{"compound": "palladium silicide", "space_group": "P63/mmc, #194", "method": "GGA-PBEsol", "volume of the unit cell [Å³]": 83.14, "number of formula units Z": 2}
{"compound": "Pt-Pd compound PtPd3", "space_group": "I4/mmm, #139", "method": "GGA-PBEsol", "unit cell volume [Å³]": 117.1, "number of atoms in the cell": 8, "volume per atom [Å³]": 14.64}
{"compound": "Pd-Tl compound PdTl6", "space_group": "P4/mmm, #123", "method": "HSE", "unit cell volume (7 atoms) [Å³]": 196.1}
{"compound": "Sr2Ca2Sb2Se", "space_group": "I4/mmm", "method": "HSE", "conventional cell volume (Z = 2) [Å³]": 488.4}